First-principles data

| Compound | Space group | Method | Remark | Result |
|---|---|---|---|---|
| NbS₂ | P6̄m2, no. 187 | r2SCAN+rVV10 | the magnetic order is undecided | maximum local moment m_max 0.46 μB; net magnetization 0.16 T; magnitude of the spin polarisation P at the Fermi energy 72 %; energy of the lowest non-ferromagnetic order relative to the ferromagnetic state 1 meV per magnetic atom |
| Nb₂V₁₀Au₃Hg | Pmmm, no. 47 | PBEsol | the magnetic order is undecided | maximum local moment m_max 0.24 μB; net magnetization 0.13 T; magnitude of the spin polarisation P at the Fermi energy 2 %; energy of the lowest non-ferromagnetic order relative to the ferromagnetic state 1 meV per magnetic atom |
| Mn₂As₂Se₅ | P6₃/mmc, no. 194 | r2SCAN+rVV10 | - | maximum local moment m_max 4.29 μB; net magnetization 0.00 T; energy of the lowest non-ferromagnetic order relative to the ferromagnetic state -87.2 meV per magnetic atom |
| TiNbN₂ | P6₃/mmc, no. 194 | r²SCAN | the magnetic order is undecided | maximum local moment m_max 0.23 μB; net magnetization 0.00 T; magnitude of the spin polarisation P at the Fermi energy 0.00 %; energy of the lowest non-ferromagnetic order relative to the ferromagnetic state -0.7 meV per magnetic atom |